{"formula": "orthorhombic CuZn2F6", "sg": "Pnnm", "xc": "r²SCAN+U", "first-neighbor distance r(Cu–F) [Å]": 1.88, "first-neighbor distance r(Zn–F) [Å]": 1.98}
{"formula": "TlBiPa2O8", "sg": "I-4", "xc": "r²SCAN", "first-neighbor distance r(Tl–O) [Å]": 2.20, "first-neighbor distance r(Pa–O) [Å]": 2.21, "first-neighbor distance r(Bi–O) [Å]": 2.36}
{"formula": "Ca12Zn6In", "sg": "Im-3", "xc": "r²SCAN", "dNN(Zn–Zn) [Å]": 2.53, "first-neighbor distance r(Ca–Zn) [Å]": 3.00, "first-neighbor distance r(Ca–In) [Å]": 3.60}
{"formula": "Cu3Si", "sg": "Cmcm", "xc": "r²SCAN", "first-neighbor distance r(Cu–Si) [Å]": 2.50}
{"formula": "KLiPuBr5", "sg": "C2/c", "xc": "r²SCAN+U", "first-neighbor distance r(Li–Br) [Å]": 2.51, "first-neighbor distance r(Pu–Br) [Å]": 2.87, "first-neighbor distance r(K–Br) [Å]": 3.28}
{"formula": "Sr2RhSb2", "sg": "C2/m", "xc": "r²SCAN+rVV10", "first-neighbor distance r(Rh–Sb) [Å]": 2.60, "first-neighbor distance r(Sr–Sb) [Å]": 3.26}
{"formula": "orthorhombic ScZr2PdCu2Al3", "sg": "Amm2", "xc": "r²SCAN", "first-neighbor distance r(Cu–Al) [Å]": 2.50, "first-neighbor distance r(Pd–Al) [Å]": 2.60, "first-neighbor distance r(Sc–Pd) [Å]": 2.75, "first-neighbor distance r(Zr–Pd) [Å]": 2.79}
{"formula": "rhombohedral SrMg2AgAu4", "sg": "R-3m", "xc": "r²SCAN", "first-neighbor distance r(Mg–Au) [Å]": 2.72, "first-neighbor distance r(Ag–Au) [Å]": 2.76, "first-neighbor distance r(Sr–Au) [Å]": 3.27}
{"formula": "trigonal ordered MgI0.5Br1.5", "sg": "P-3m1", "xc": "r²SCAN+rVV10", "first-neighbor distance r(Mg–Br) [Å]": 2.69, "first-neighbor distance r(Mg–I) [Å]": 2.87}
{"formula": "orthorhombic Sc11Cu4Al9", "sg": "Cmmm", "xc": "r²SCAN", "first-neighbor distance r(Sc–Cu) [Å]": 2.65, "first-neighbor distance r(Cu–Al) [Å]": 2.74, "first-neighbor distance r(Sc–Al) [Å]": 2.91}
{"formula": "Cs3AuO", "sg": "P63/mmc", "xc": "r²SCAN+rVV10", "first-neighbor distance r(Cs–O) [Å]": 2.77, "first-neighbor distance r(Cs–Au) [Å]": 3.85}
{"formula": "Sr2ScOsO6", "sg": "P21/c", "xc": "r²SCAN", "first-neighbor distance r(Os–O) [Å]": 1.96, "first-neighbor distance r(Sc–O) [Å]": 2.07, "first-neighbor distance r(Sr–O) [Å]": 2.57}